Simulation summary

- RbLiPa2S5 (#140): r2SCAN meta-GGA magnetic moment per atom 0.22 μB/atom
- CaCu5-type YCo5: r2SCAN meta-GGA magnetic moment per atom 1.32 μB/atom [measured: saturation moment per atom 1.35 μB]
- Cu4WSe5 (#13): r2SCAN+rVV10 (remark: the magnetic order is undecided) magnetic moment per atom 0.01 μB/atom
- stannite copper zinc germanium sulfide: r2SCAN meta-GGA magnetic moment per atom 0.00 μB/atom
- Mn3B4 (#71): r2SCAN meta-GGA magnetic moment per atom 1.01 μB/atom
- Fe5Co5PtNi (#44): GAM magnetic moment per atom 2.04 μB/atom
- YCo2RuC (#123): r2SCAN meta-GGA magnetic moment per atom 0.00 μB/atom
- VMo2PtSe8 (#10): r2SCAN+rVV10 magnetic moment per atom 0.11 μB/atom
- MnGaSe3 (#36): r2SCAN+rVV10 magnetic moment per atom 0.80 μB/atom
- Mo15As11 (#8): r2SCAN meta-GGA magnetic moment per atom 0.00 μB/atom
- La5Y2Ga7O21 (#146): r2SCAN meta-GGA magnetic moment per atom 0.00 μB/atom
- Sr3RuFe2S9 (#164): r2SCAN meta-GGA magnetic moment per atom 0.78 μB/atom